Formula & Symmetry & Theory & Result \\
\hline
Fr2TlYbF6 & Fm-3m & r2SCAN meta-GGA & unit-cell volume (Z = 4) 895.2 Å³; volume per atom 22.38 Å³ \\
NaYSiO4 & Pnma & r2SCAN meta-GGA & volume of the conventional unit cell (28 atoms) 366.8 Å³ \\
orthorhombic Sr2Rh2Pt & #71 & r2SCAN meta-GGA & unit cell volume (10 atoms) 225.6 Å³ \\
Nb2Co2GeSi & Pmc21 & r2SCAN meta-GGA & cell volume 162.6 Å³; number of formula units Z 2 \\
tetragonal ScZr4TiGe4 & #83 & r2SCAN meta-GGA & volume of the unit cell 190.2 Å³; number of formula units Z 1 \\
tetragonal MgZrAu & #129 & rev-vdW-DF2 & cell volume 121.6 Å³; number of atoms in the cell 6 \\
orthorhombic LaGaO3 & #62 & r2SCAN meta-GGA & cell volume V (Z = 4) 236.5 Å³ \\
orthorhombic Zr2TiS3Br3 & #59 & r2SCAN+rVV10 & volume of the conventional unit cell (Z = 2) 422.5 Å³ \\
tetragonal BaPd2Te2 & #139 & DFT (PBE) & unit cell volume 265.5 Å³; number of atoms in the cell 10 \\
trigonal CsRbSnF6 & #149 & DFT (PBEsol) & cell volume V (9 atoms) 209.5 Å³; volume per atom 23.28 Å³ \\
NbZnGa & P63/mmc & r2SCAN meta-GGA & volume of the conventional unit cell (6 atoms) 92.97 Å³; volume per atom 15.50 Å³ \\
tetragonal ordered Nb0.5Ta0.5Co3 & #123 & SevenNet-l3i5 (machine-learned potential) & unit cell volume 96.91 Å³; number of atoms in the cell 8 \\
rhombohedral NaCdO2 & #166 & SevenNet-l3i5 (machine-learned potential) & cell volume (hexagonal axes) 160.8 Å³; number of formula units Z 3 \\
anatase-type ZrO2 & I41/amd & DFT (PBEsol) & volume of the conventional unit cell (Z = 4) 170.3 Å³; volume per atom 14.20 Å³ \\
cubic FrCdI3 & #221 & LDA+SOC & volume of the unit cell (5 atoms) 196.2 Å³ \\
RbTa2Se4 & C2/m & r2SCAN+rVV10 & unit cell volume (14 atoms) 364.7 Å³ \\